Calculated properties

1. YPd$_2$Si$_2$, (100)-cut slab, roughly 8 Å in thickness, outermost Pd sites occupied by Au: v2-sregTM vacuum work function 4.5 eV